[r2SCAN] wurtz-stannite Li2CdGeO4: s11(0 K) = 8.71 1/TPa, s22(0 K) = 14.1 1/TPa, s33(0 K) = 9.45 1/TPa, s12(0 K) = -4.88 1/TPa, s13(0 K) = -3.05 1/TPa, s23(0 K) = -1.51 1/TPa